According to HSE06@PBE, Sr2HfSnO6 (space group I4/m) (-1% uniaxial deformation along [110]) has a calculated minimum direct band gap of 6.423 eV.

Experiment gives Tb2SnS5 (Pbam) a density of 6.002 g/cm³ (orthorhombic, from X-ray cell). According to DFT-r2SCAN, Tb2SnS5 (space group Pbam) has a mass density of 5.91 g cm⁻³ and an energy above the lowest-energy combination of other phases of 8 meV/atom.

At the DFT-r2SCAN level, FeNiSn4 (space group I422) shows an E_form of 0.08 eV atom⁻¹.

At the DFT-r2SCAN level, V2Pt (space group I4/mmm) shows a mass density of 11.66 g cm⁻³, an energy above the lowest-energy combination of other phases of 170 meV/atom, an atomization energy per atom of 5.39 eV atom⁻¹ and a DOS at the Fermi level of 1.01 per eV per atom.

At the DFT-r2SCAN level, Ag4IrO4 (space group I4/m) shows an E_form of -0.29 eV atom⁻¹.

At the DFT-PBEsol level, CaGeN2 (space group Pna21) shows an E_form of -0.74 eV atom⁻¹.

According to DFT-r2SCAN, N3I (space group P21/m) has a cell volume per atom of 23.3 Å³ per atom.

At the DFT-PBE level, MnTaWO6 (space group P42nm) shows a calculated energy gap of 0.37 eV.

At the PBE+D3(BJ) level, magnesite (MgCO3) (space group R-3c) shows an orientationally averaged effective hole mass (harmonic average) of 3.335 m0.

As measured, SiC (phase not stated) at ambient pressure has a hole mass of 1 m_e (mean value). At the DFT-PBEsol level, SiC (space group P3m1) (external pressure of 7.5 GPa) shows an orientationally averaged effective hole mass (harmonic average) of 0.583 m0.

According to r²SCAN+D3, LiCl·6H2O (space group Fmm2) has a mass density of 1.64 g cm⁻³ and an energy above the lowest-energy combination of other phases of 26 meV/atom.

At the r²SCAN+U level, Cd2VTcO6 (space group P21/c) shows a mass density of 7.05 g cm⁻³ and an energy above the lowest-energy combination of other phases of 34 meV/atom.